Calculated properties

Task: estimate the HSE result for rhombohedral CsCuF6 in #166.
Answer: theoretical direct band gap 2.76 eV and theoretical energy gap including spin-orbit interaction 2.68 eV

Task: estimate the HSE result for tetragonal RbTlUO4 in #107.
Answer: theoretical direct band gap 3.91 eV, theoretical energy gap including spin-orbit interaction 3.07 eV and theoretical direct gap E_g,dir with spin-orbit coupling included 3.59 eV

Q: What does HSE give for monoclinic Sr2V(PO4)3 in #15?
A: The theoretical direct band gap is 2.21 eV and the theoretical energy gap including spin-orbit interaction is 2.18 eV.

Task: estimate the HSE result for NaAgHgCl4 in Imma.
Answer: theoretical direct band gap 2.25 eV, theoretical energy gap including spin-orbit interaction 2.22 eV and theoretical direct gap E_g,dir with spin-orbit coupling included 2.23 eV

Q: What does HSE give for Ra2FePuO6 in Fm-3m?
A: The theoretical direct band gap is 2.79 eV.

Task: estimate the HSE result for monoclinic Rb3Sc2TiSe6 in #12.
Answer: theoretical direct band gap 2.11 eV

Q: What does HSE give for triclinic C10H6F3LiN6 in #2?
A: The theoretical direct band gap is 4.57 eV and the theoretical energy gap including spin-orbit interaction is 4.57 eV.

Task: estimate the HSE result for cubic NaBa2NpO6 in #225.
Answer: theoretical direct band gap 3.15 eV, theoretical energy gap including spin-orbit interaction 2.77 eV and theoretical direct gap E_g,dir with spin-orbit coupling included 2.77 eV